compound & space group & theory & remark & result \\
\hline
La$_{2}$Y$_{2}$Sn$_{2}$O & I4/mmm & DFT (r2SCAN) & - & E_above_hull 0.0 meV/atom; E$_{coh}$ per atom 5.22 eV per atom; density of states at the Fermi level 0.34 per eV per atom; γ$_{band}$ 5.53 mJ/(mol K²); density 6.20 g cm⁻³; ΔH$_{f}$ (incl. SOC) -1.584 eV per atom \\
InWO$_{4}$ & Cmmm & r2SCAN+U & - & phonon contribution to the entropy (T = 50 K) 7.2 J/(mol K); phonon contribution to the entropy (T = 100 K) 28.2 J/(mol K); phonon contribution to the entropy (T = 200 K) 74.4 J/(mol K); phonon contribution to the entropy (T = 298 K) 115.2 J/(mol K); phonon contribution to the entropy (T = 600 K) 204.0 J/(mol K); phonon contribution to the entropy (T = 1000 K) 276.6 J/(mol K) \\
MgFeW2N4 & P21/m & DFT (r2SCAN) & - & E_above_hull 49 meV/atom; E$_{coh}$ per atom 5.87 eV per atom; density of states at the Fermi level 0.08 per eV per atom; γ$_{band}$ 1.60 mJ/(mol K²); density 10.58 g cm⁻³; ΔH$_{f}$ (incl. SOC) -0.673 eV per atom \\
a-As$_{0.24}$Te$_{0.76}$ & - & r2SCAN+rVV10 & - & phonon entropy at room temperature 5.94 k_B per atom; zero-point energy 18.5 meV/atom \\
Tb$_{3}$AlC & Pm$\bar{3}$m & DFT (r2SCAN) & - & E_above_hull 0.0 meV/atom; density of states at the Fermi level 0.15 per eV per atom; γ$_{band}$ 1.75 mJ/(mol K²); density 7.26 g cm⁻³ \\
MoAs$_{2}$S & C2/m & DFT (r2SCAN) & - & E_above_hull 62 meV/atom; E$_{coh}$ per atom 3.99 eV per atom; density of states at the Fermi level 0.18 per eV per atom; γ$_{band}$ 1.72 mJ/(mol K²); density 5.73 g cm⁻³ \\
CeCrP$_{2}$N$_{6}$ & C2/c & DFT (r2SCAN) & - & E_above_hull 79 meV/atom; E$_{coh}$ per atom 5.19 eV per atom; density of states at the Fermi level 0.20 per eV per atom; γ$_{band}$ 4.8 mJ/(mol K²); density 5.29 g cm⁻³ \\
Sr2MgPd3Ge4 & P-4m2 & DFT (r2SCAN) & - & E_above_hull 55 meV/atom; E$_{coh}$ per atom 3.95 eV per atom; density of states at the Fermi level 0.48 per eV per atom; γ$_{band}$ 11.2 mJ/(mol K²); density 6.58 g cm⁻³ \\
V$_{3}$Mn & Cmmm & PBEsol+DMFT & - & electronic heat capacity coefficient 11.504 mJ/(mol K²) \\
a-C-Si-H (31 at.% Si and 9 at.% H, balance C, ρ = 2.423 g/cm³) & - & r2SCAN+rVV10 & a learned potential made the glass & phonon entropy at room temperature 1.088 k_B per atom; zero-point energy 135 meV/atom \\
monoclinic EuCs3P2S8 & P2_1 & r2SCAN+rVV10 & - & E_above_hull 0.0 meV/atom; E$_{coh}$ per atom 3.83 eV per atom; density of states at the Fermi level 0.38 per eV per atom; γ$_{band}$ 12.6 mJ/(mol K²); density 3.61 g cm⁻³ \\
Ta5V5Ga6 & Pm & DFT (r2SCAN) & - & E_above_hull 15 meV/atom; E$_{coh}$ per atom 5.32 eV per atom; density of states at the Fermi level 0.70 per eV per atom; γ$_{band}$ 26.2 mJ/(mol K²); density 10.78 g cm⁻³; ΔH$_{f}$ (incl. SOC) -0.314 eV per atom \\